{"compound": "Ba2In2O5", "space_group": "Ima2", "method": "r2SCAN with spin–orbit coupling", "ni(900 K) [cm⁻³]": 7.7e+15}
{"compound": "MgHg2Cd2Te5", "space_group": "I-4m2", "method": "HSE06 with spin–orbit coupling", "ni(600 K) [cm⁻³]": 5.1e+15, "ni(900 K) [cm⁻³]": 1.3e+17}
{"compound": "Sr5CaTe6", "space_group": "C2/m", "method": "r2SCAN with spin–orbit coupling", "ni(900 K) [cm⁻³]": 9e+14}
{"compound": "NaCl-type scandium phosphide", "method": "r2SCAN with spin–orbit coupling", "remark": "The undoped crystal's own electrons and holes change the coefficient by 10 μV/K or more up to 10²¹ per cm³ at 300 K, up to 10²¹ at 600 K and up to 10²¹ at 900 K, and the second set's often at heavier doping and lower temperature too. Those values, of which some even have their sign reversed, hang on the overlap, and on giving electrons and holes the same relaxation time. r2SCAN can close a real gap. HSE06 gives these bands no gap", "ni(300 K) [cm⁻³]": 7.1e+20, "ni(600 K) [cm⁻³]": 7.3e+20, "ni(900 K) [cm⁻³]": 7.7e+20}
{"compound": "Ca2 N1 P1 Zn1", "space_group": "P2_1/m", "method": "HSE06 with spin–orbit coupling", "ni(900 K) [cm⁻³]": 4e+15}
{"compound": "Ag2 Ca1 Si1 Te4", "space_group": "I-42m", "method": "HSE06 with spin–orbit coupling", "ni(900 K) [cm⁻³]": 7.7e+14}
{"compound": "Ag1 Cu1 O4 Sr2", "space_group": "P4/mmm", "method": "HSE06 with spin–orbit coupling", "ni(300 K) [cm⁻³]": 7.9e+20, "ni(600 K) [cm⁻³]": 8.2e+20, "ni(900 K) [cm⁻³]": 8.5e+20}
{"compound": "β-zirconium diiodide", "method": "r2SCAN with spin–orbit coupling", "remark": "The undoped crystal's own electrons and holes change the coefficient by 10 μV/K or more up to 10¹⁸ per cm³ at 300 K, up to 10²⁰ at 600 K and up to 10²⁰ at 900 K, and the second set's often at heavier doping and lower temperature too. Those values, of which some even have their sign reversed, hang on the gap, and on giving electrons and holes the same relaxation time. r2SCAN usually makes a gap too narrow. HSE06 gives these bands a gap of 0.65 eV", "ni(300 K) [cm⁻³]": 3e+17, "ni(600 K) [cm⁻³]": 1.5e+19, "ni(900 K) [cm⁻³]": 7.2e+19}
{"compound": "YRh3C", "space_group": "Pm-3m", "method": "r2SCAN with spin–orbit coupling", "remark": "The undoped crystal's own electrons and holes change the coefficient by 10 μV/K or more up to 10²⁰ per cm³ at 300 K, up to 10²¹ at 600 K and up to 10²¹ at 900 K, and the second set's often at heavier doping and lower temperature too. Those values, of which some even have their sign reversed, hang on the overlap, and on giving electrons and holes the same relaxation time. r2SCAN can close a real gap. HSE06 gives these bands no gap", "ni(300 K) [cm⁻³]": 6.2e+20, "ni(600 K) [cm⁻³]": 6.6e+20, "ni(900 K) [cm⁻³]": 8e+20}
{"compound": "ordered Sr0.5Ca0.5As", "space_group": "P-62m", "method": "r2SCAN with spin–orbit coupling", "remark": "The undoped crystal's own electrons and holes change the coefficient by 10 μV/K or more up to 10¹⁸ per cm³ at 300 K, up to 10¹⁹ at 600 K and up to 10²⁰ at 900 K, and the second set's often at heavier doping and lower temperature too. Those values, of which some even have their sign reversed, hang on the gap, and on giving electrons and holes the same relaxation time. r2SCAN usually makes a gap too narrow. HSE06 gives these bands a gap of 0.57 eV", "ni(300 K) [cm⁻³]": 1.5e+17, "ni(600 K) [cm⁻³]": 5.9e+18, "ni(900 K) [cm⁻³]": 2.6e+19}
{"compound": "PbSn3Te4", "space_group": "Cmmm", "method": "HSE06 with spin–orbit coupling", "ni(300 K) [cm⁻³]": 9.9e+17, "ni(600 K) [cm⁻³]": 4.3e+18, "ni(900 K) [cm⁻³]": 1.3e+19}
{"compound": "Cu1 Hf1 K1 S3", "space_group": "Cmcm", "method": "HSE06 with spin–orbit coupling", "ni(900 K) [cm⁻³]": 5.8e+15}
{"compound": "spinel MgSc2Se4", "space_group": "Fd-3m", "method": "HSE06 with spin–orbit coupling", "ni(900 K) [cm⁻³]": 5.1e+14}
{"compound": "Cu1 Hf1 S4 Y1", "space_group": "Imma", "method": "HSE06 with spin–orbit coupling", "ni(600 K) [cm⁻³]": 1.9e+15, "ni(900 K) [cm⁻³]": 1e+17}
{"compound": "AgCu2PS4", "space_group": "I-42m", "method": "r2SCAN with spin–orbit coupling", "ni(900 K) [cm⁻³]": 9.2e+15}